DFT results

Crystal; Symmetry; System; Theory; Remark; Result
Sc₃Co₂Ga; P4/mmm, tetragonal; -; SevenNet-l3i5 (machine-learned potential); -; lowest Γ-point phonon frequency excluding acoustic modes (imaginary reported as negative) 51.10 cm-1
amorphous Hf80Zr20 oxide; -; -; r²SCAN+rVV10; a learned potential made the glass; "mass density 8.575 g cm⁻³; Young's modulus E 149.323 GPa; mean cationic coordination number ⟨CN⟩ 6.478; mean bond distance 2.113 Å; ΔE_form -3.698 eV/atom"
Nb2W2CN3; Pm; -; RPA@r²SCAN; -; formation enthalpy -0.68 eV/atom
MgScAlO₄; R3m, rhombohedral; -; DFT-r2SCAN; -; static dielectric constant ε_0 12.0
CeCd; P4/mmm, tetragonal; -; DFT-r2SCAN; -; "cohesive energy of the solid 2.78 eV/atom; ρ 7.16 g cm⁻³"
Y5Ru4Rh; P4/mmm; -; DFT-r2SCAN; -; "G-modulus 49.8 GPa; elastic modulus 131 GPa; Poisson's ratio σ 0.32; ρ 8.07 g cm⁻³; inverse volume compressibility 119 GPa; universal elastic anisotropy index 0.44"
body-centered cubic W(110)/cubic BP(110) interface; -; -; r²SCAN+rVV10; -; "shortest distance across the interface 2.22 Å; dipole-induced potential shift at the interface -0.09 eV"
TaNTe; P4/nmm; on the lattice of UNTe; rVV10+SOC; -; calculated bandgap energy 0.00 eV
GaAlP2; P-4m2; -; DD-RSH-CAM with spin-orbit coupling; -; calculated lowest direct band-to-band transition energy minus band gap in DD-RSH-CAM 0.05 eV
AmSI; R3̄m, rhombohedral; -; r²SCAN+rVV10; -; formation enthalpy -1.74 eV/atom
Ba₂MnP₂; Ibam, orthorhombic; -; DFT-r2SCAN; -; antiferromagnetic transition temperature 88 K
Ru₂Co₃; C2/m, monoclinic; -; DFT-PBEsol; without LO-TO splitting; highest-frequency Γ mode without LO–TO splitting 262 cm-1